{"formula": "zircon-type HfSiO4", "case": "La_Hf-V_O", "xc": "HSE06", "metastable transition level above valence band (+1/0) [eV]": 3.92, "metastable transition level below conduction band (+1/0) [eV]": 3.32, "metastable transition level above valence band (0/-1) [eV]": 3.46, "metastable transition level below conduction band (0/-1) [eV]": 3.78}